Within r²SCAN, intermetallic Zr₆MnAu [No. 139] is found to have a logarithmic volume derivative of the magnetic moment of 1.16 and a hydrostatic bulk modulus of 98.5 GPa.